First-principles data

With HSE06 with spin–orbit coupling, we obtain for free carriers (electrons) in rhombohedral ordered Mg0.5Cd0.5S (space group R3m) a highest power factor over relaxation time (300 K) of 1.9 ×10¹⁰ W/(m K² s), a highest power factor over relaxation time (600 K) of 5.3 ×10¹⁰ W/(m K² s) and a highest power factor over relaxation time (900 K) of 9.4 ×10¹⁰ W/(m K² s).
With r²SCAN with spin–orbit coupling, we obtain for free carriers (electrons) in wurtz-stannite Cu2HgSiSe4 (remark: The undoped crystal's own electrons and holes change the coefficient by 10 μV/K or more up to 10¹⁸ per cm³ at 600 K and up to 10¹⁹ at 900 K, and the second set's often at heavier doping and lower temperature too. Those values hang on the gap, and on giving electrons and holes the same relaxation time. r2SCAN usually makes a gap too narrow. HSE06 gives these bands a gap of 1.01 eV) a highest power factor over relaxation time (300 K) of 1.0 ×10¹⁰ W/(m K² s), a highest power factor over relaxation time (600 K) of 3.8 ×10¹⁰ W/(m K² s) and a highest power factor over relaxation time (900 K) of 13 ×10¹⁰ W/(m K² s).
With r²SCAN+rVV10, we obtain for rhombohedral Ag2PbCdCl6 (space group R-3) an electron mass (in the ab plane) of 0.56 m_e and an electron mass (along c) of 0.83 m_e.
With r2SCAN meta-GGA, we obtain for hexagonal Ti3Cu4Si2 (space group P-62m) a formation energy of -0.44 eV per atom.